Y2MgRh5Si2 (P4/mbm) was studied in r2SCAN meta-GGA, where its Y 4d partial density of states at the Fermi level per eV per Y atom equals 0.24, its Rh 4d partial density of states at the Fermi level per eV per Rh atom equals 0.20 and its Si 3p partial density of states at the Fermi level per eV per Si atom equals 0.14.

Within r2SCAN + SOC, hole carriers in Al5O6(BO3) (Cmc21) (remark: The holes are so heavy that they may hop rather than move in bands, which the calculation assumes) is found to have a Seebeck coefficient at 900 K and a carrier concentration of 1e+18 cm⁻³ of 824 μV/K, a Seebeck coefficient at 900 K and a carrier concentration of 1e+19 cm⁻³ of 626 μV/K, a Seebeck coefficient at 900 K and a carrier concentration of 1e+20 cm⁻³ of 427 μV/K and a Seebeck coefficient at 900 K and a carrier concentration of 1e+21 cm⁻³ of 227 μV/K.

CuRuF7 (Imma) was studied in r2SCAN meta-GGA (remark: without LO-TO splitting), where its highest-frequency Γ mode without LO–TO splitting equals 710 cm-1.

Hf2TiN3 (Immm) was studied in r2SCAN meta-GGA, where its volume dependence of the magnetic moment, ∂ln m/∂ln V equals 6.84 and its B equals 257 GPa.

Hg2Hf7O16 (R-3) was studied in HSE06 hybrid DFT, where its calculated smallest direct band-gap energy E_g,dir equals 3.34 eV and its calculated energy gap including spin-orbit interaction equals 3.17 eV.

uranium dodecaboride (UB12) (Fm-3m) was studied in r2SCAN meta-GGA, where its highest magnetic moment on any atom equals 0.92 μ_B, its magnetic polarization J equals 0.00 T, its absolute spin polarisation at the Fermi level equals 0.00 % and its energy change from FM to the most stable non-FM ordering equals -18 meV per magnetic atom.

Within GGA-PBEsol, CaY2SnO6 (R3) is found to have a formation energy of -2.95 eV atom⁻¹.

CaRh3C (Pm-3m) was studied in r2SCAN meta-GGA (remark: metallic, and in good metals electrons carry most of the heat), where its B/G equals 2.27, its longitudinal wave velocity equals 5.90 km s⁻¹, its shear sound velocity equals 3.11 km s⁻¹, its v_m equals 3.47 km s⁻¹, its Debye temperature (Θ_D) equals 428 K and its minimum lattice thermal conductivity equals 1.2 W/m·K.

Within r2SCAN+U, the FeAlF6 (10-14) surface (R-3) (terminated by F over F and FeAlF2) is found to have an outward displacement of the outermost F atoms relative to the slab centre of 0.33 Å.

The (110) face of manganese metasilicate (MnSiO3) (C2/c) (terminated by O over Mn, from the bulk band edges) was studied in HSE06 hybrid DFT, where its surface EA equals 2.90 eV.

Within r2SCAN+rVV10, Ba2ZnS3 (Pnma) is found to have a modulus of rigidity (G) of 28.5 GPa, a Young's modulus E of 71.4 GPa, a negative ratio of transverse to axial strain of 0.25, a volumetric mass density of 4.58 g/cm3, a B of 48.5 GPa and a universal anisotropy index A^U of 0.22. In the lab, it shows a density of 4.5 g/cm³ (orthorhombic, experimental).

Within r2SCAN+rVV10, C12H8Ag2N8O6 (C2/c) is found to have an average Bader charge of Ag of 0.73 e, an average Bader charge of C of 0.46 e, an average Bader charge of O of -0.58 e, an average Bader charge of N of -0.58 e and an average Bader charge of H of 0.14 e.

Within r2SCAN + SOC, hole carriers in magnesium metastannate (MgSnO3) (R3c) is found to have a Seebeck coefficient at room temperature and a carrier concentration of 1e+18 cm⁻³ of 764 μV/K, a Seebeck coefficient at room temperature and a carrier concentration of 1e+19 cm⁻³ of 565 μV/K, a Seebeck coefficient at room temperature and a carrier concentration of 1e+20 cm⁻³ of 368 μV/K and a Seebeck coefficient at room temperature and a carrier concentration of 1e+21 cm⁻³ of 182 μV/K.

CaMgGa (P-62m) was studied in r2SCAN meta-GGA, where its λ_ep equals 0.36, its percentage of the electron-phonon coupling constant λ from the three lowest branches equals 27 %, its superconducting transition temperature equals 0.11 K, its anisotropic superconducting transition temperature equals 0.12 K, its McMillan T_c equals 0.13 K and its Allen–Dynes T_c equals 0.13 K.

AgAu2Ge (Cmcm) was studied in r2SCAN-L (remark: doubtful: it includes the strain energy of another functional's geometry), where its formation energy equals 0.12 eV atom⁻¹.

Ta3CrB8 (P6/mmm) was studied in r2SCAN meta-GGA, where its unscreened Drude ħω_p equals 5.41 eV, its minimum unscreened plasma energy over polarizations equals 4.08 eV, its plasmonic figure of merit −ε′/ε″ at 633 nm equals 0.60, its solar absorptance α_s (opaque) equals 31 %, its visible light transmittance of a 10 nm film equals 23 % and its width of the hyperbolic region equals 0.00 eV.